formula & space group & case & functional & remark & result \\
\hline
Y2MgSe4 & Fd-3m & Zr on Y's site & r2SCAN+rVV10 with HSE06 band edges & further charges may be stable & number of unpaired spins in charge state +1 0.00; number of unpaired spins in charge state 0 1 \\
ordered Sc$_{0.5}$Al$_{0.5}$N & Pmc2$_1$ & $\mathrm{N_{i}}$ & r2SCAN with HSE06 band edges & - & number of unpaired spins in charge state +2 1; number of unpaired spins in charge state 0 1; number of unpaired spins in charge state -1 0.00; number of unpaired spins in charge state -3 0.00 \\
ordered SrSe$_{0.75}$S$_{0.25}$ & P4/mmm & $\mathrm{Cr_{Sr}}$, 2h site at (0.5, 0.5, 0.25) & r2SCAN+rVV10 with HSE06 band edges & - & number of unpaired spins in charge state +1 3; number of unpaired spins in charge state 0 4; number of unpaired spins in charge state -1 5 \\
Ba$_2$HoB$_2$O$_6$Cl & P2$_1$/m & $\mathrm{Si_{B}}$, 2e site (0.62, 0.25, 0.27) & r2SCAN with HSE06 band edges & - & number of unpaired spins in charge state +1 0.00; number of unpaired spins in charge state 0 1; number of unpaired spins in charge state -1 0.00 \\